- interfacial germanium impurity on silicon lattice sites, epitaxial CoSi<sub>2</sub>(111) on Si(111), type A, 1.95×10¹⁴ cm⁻²: r²SCAN (remark: the contact is strongly strained; an idealized interface; this method failed its lab check) solute segregation energy ΔE<sub>seg</sub> referenced to a bulk-like site in Si -0.01 eV, energy to transfer the dopant from the CoSi<sub>2</sub> interior to the interface -0.65 eV, solute partitioning energy from silicon into CoSi<sub>2</sub> 0.64 eV